r2SCAN meta-GGA run on In3Hf2 (space group #83) finished: reflectance (450 nm) = 54 %, reflectance (550 nm) = 52 %, reflectance (633 nm) = 53 %, reflectance (650 nm) = 53 %
DFT (PBEsol) run on Al2B3P4As (space group #160) finished: volume = 15 Å³ per atom
r2SCAN meta-GGA run on InIrCoZr (space group #216) finished: electrons per atom (filled shells, Zr 4d) = 3.1, band centre from the Fermi level (filled shells, Zr 4d) = -2.75 eV, electrons per atom (filled shells, Co 3d) = 7.8, band centre from the Fermi level (filled shells, Co 3d) = -2.09 eV, electrons per atom (filled shells, Ir 5d) = 8.0, band centre from the Fermi level (filled shells, Ir 5d) = -2.86 eV
PET-OMAD-S+D3(BJ) (machine-learned potential) run on GaLiC4N4 (space group #215) finished: formation energy = 0.2 eV per atom
r2SCAN meta-GGA run on Gd2NF3 (space group #72) finished: hole mass (along c) = 0.86 m_e, hole mass (along a) = 6.0 m_e
HSE06 hybrid DFT run on Pb4MgSe5 (space group C2/m) finished: computed band gap = 1.0 eV
r2SCAN+rVV10 run on Fe4K7Te8 (space group #9) finished: electrons per atom (filled shells, Te 5p) = 5.0, band centre from the valence band top (filled shells, Te 5p) = -1.93 eV
DFT (PBEsol) run on In2H2O2SeS (space group Pm) finished: lowest optical phonon at the zone centre (negative if imaginary) = 62.71 cm⁻¹
r2SCAN+rVV10 run on CdGdCsTe3 (space group #63) finished: formation energy = -1.3 eV per atom
r2SCAN meta-GGA run on OsGa3 (space group P42/mnm) finished: volume = 18 Å³ per atom
r2SCAN+rVV10 run on Ta2CoSe5 (space group #63) finished: layer net moment = 0.87 μB per formula unit, layer thickness between outermost nuclei = 4.42 Å, layer strain when freed = 0.0 %, layer spacing in the crystal = 6.52 Å, shortest contact between layers = 3.72 Å
r2SCAN meta-GGA run on AlCu (space group #191) finished: permittivity at 633 nm (ε1) = -9.4, permittivity at 633 nm (ε2) = 13